Calculated properties

Task: estimate the r²SCAN, harmonic, at constant volume result for Mg2Si5O12 [I222].
Answer: constant-volume heat capacity at 298 K (r2SCAN, harmonic approximation) 293 J/(mol K)

Q: What does r²SCAN, harmonic, at constant volume give for Cu3S2 [R-3m]?
A: The constant-volume heat capacity at 298 K (r2SCAN, harmonic approximation) is 116.5 J/(mol K).

Task: estimate the r²SCAN+rVV10, harmonic, at constant volume result for Ba2Nb2O7 [Cmc21].
Answer: constant-volume heat capacity at 298 K (r2SCAN, harmonic approximation) 218 J/(mol K)

Task: estimate the r²SCAN+rVV10, harmonic, at constant volume result for SnAsS [P-1].
Answer: constant-volume heat capacity at 298 K (r2SCAN, harmonic approximation) 69.6 J/(mol K)

Q: What does r²SCAN, harmonic, at constant volume give for NaBeN [Cmce]?
A: The constant-volume heat capacity at 298 K (r2SCAN, harmonic approximation) is 50.1 J/(mol K).

Q: What does r²SCAN, harmonic, at constant volume give for gold (Au) [P-3c1]?
A: The constant-volume heat capacity at 298 K (r2SCAN, harmonic approximation) is 24.6 J/(mol K).
Experiment gives Au (fcc, Fm-3m) a heat capacity of 25.4 J/(mol K).

Q: What does r²SCAN, harmonic, at constant volume give for MgAl2SiAs4 [I-42m]?
A: The constant-volume heat capacity at 298 K (r2SCAN, harmonic approximation) is 176.0 J/(mol K).

Task: estimate the r²SCAN, harmonic, at constant volume result for CuAl2-type iron distannide (FeSn2).
Answer: constant-volume heat capacity at 298 K (r2SCAN, harmonic approximation) 72.0 J/(mol K)

Q: What does r²SCAN, harmonic, at constant volume give for WOs3 [P63/mmc]?
A: The constant-volume heat capacity at 298 K (r2SCAN, harmonic approximation) is 95.2 J/(mol K).

Task: estimate the r²SCAN+rVV10, harmonic, at constant volume result for CsZnScS3 [Cmcm].
Answer: constant-volume heat capacity at 298 K (r2SCAN, harmonic approximation) 137.4 J/(mol K)

Q: What does r²SCAN, harmonic, at constant volume give for TaIrSn [P42/mmc]?
A: The constant-volume heat capacity at 298 K (r2SCAN, harmonic approximation) is 71.4 J/(mol K).

Q: What does r²SCAN, harmonic, at constant volume give for AlGe [P-1]?
A: The constant-volume heat capacity at 298 K (r2SCAN, harmonic approximation) is 45.2 J/(mol K).

Q: What does r²SCAN, harmonic, at constant volume give for VB3 [C2/m]?
A: The constant-volume heat capacity at 298 K (r2SCAN, harmonic approximation) is 56.4 J/(mol K).

Q: What does r²SCAN, harmonic, at constant volume give for α-ZrSi [Pnma]?
A: The constant-volume heat capacity at 298 K (r2SCAN, harmonic approximation) is 43.6 J/(mol K).

Task: estimate the r²SCAN, harmonic, at constant volume result for CsHf2N3 [P-3m1].
Answer: constant-volume heat capacity at 298 K (r2SCAN, harmonic approximation) 120.6 J/(mol K)

Task: estimate the r²SCAN, harmonic, at constant volume result for Y2AlTe [Cmcm].
Answer: constant-volume heat capacity at 298 K (r2SCAN, harmonic approximation) 94.8 J/(mol K)

Q: What does r²SCAN, harmonic, at constant volume give for wurtzite-stannite Cu2MgSiS4?
A: The constant-volume heat capacity at 298 K (r2SCAN, harmonic approximation) is 173.6 J/(mol K).

Task: estimate the r²SCAN, harmonic, at constant volume result for Li3TeF [Pm-3m].
Answer: constant-volume heat capacity at 298 K (r2SCAN, harmonic approximation) 112.5 J/(mol K)

Task: estimate the r²SCAN, harmonic, at constant volume result for hexagonal antiperovskite Ba3BiN.
Answer: constant-volume heat capacity at 298 K (r2SCAN, harmonic approximation) 119.5 J/(mol K)

Q: What does r²SCAN, harmonic, at constant volume give for ordered Cu2Te2.5S0.5 [Pmmn] (element: Cu)?
A: The constant-volume heat capacity at 298 K (r2SCAN, harmonic approximation) is 120.5 J/(mol K).

Q: What does r²SCAN, harmonic, at constant volume give for Y7In3N2 [Cmmm]?
A: The constant-volume heat capacity at 298 K (r2SCAN, harmonic approximation) is 277 J/(mol K).

Q: What does r²SCAN, harmonic, at constant volume give for SrAu3Ga4 [P4/mmm]?
A: The constant-volume heat capacity at 298 K (r2SCAN, harmonic approximation) is 194.4 J/(mol K).

Q: What does r²SCAN, harmonic, at constant volume give for CeCmO4 [P4/mmm]?
A: The constant-volume heat capacity at 298 K (r2SCAN, harmonic approximation) is 2.49 k_B per atom.

Task: estimate the r²SCAN+rVV10, harmonic, at constant volume result for Ag2GeTe3 [Imm2].
Answer: constant-volume heat capacity at 298 K (r2SCAN, harmonic approximation) 145.2 J/(mol K)

Q: What does r²SCAN, harmonic, at constant volume give for Ir2OsTe6 [Pnma] (element: Te)?
A: The constant-volume heat capacity at 298 K (r2SCAN, harmonic approximation) is 214.2 J/(mol K).

Q: What does r²SCAN, harmonic, at constant volume give for CaTaN2 [R-3m]?
A: The constant-volume heat capacity at 298 K (r2SCAN, harmonic approximation) is 78.4 J/(mol K).

Q: What does r²SCAN, harmonic, at constant volume give for NiAs-type scandium monotelluride (ScTe)?
A: The constant-volume heat capacity at 298 K (r2SCAN, harmonic approximation) is 47.8 J/(mol K).

Q: What does r²SCAN+rVV10, harmonic, at constant volume give for TaNi2Se2 [Pnma]?
A: The constant-volume heat capacity at 298 K (r2SCAN, harmonic approximation) is 117.0 J/(mol K).

Task: estimate the r²SCAN, harmonic, at constant volume result for Sc2TcCu [Fm-3m].
Answer: constant-volume heat capacity at 298 K (r2SCAN, harmonic approximation) 93.6 J/(mol K)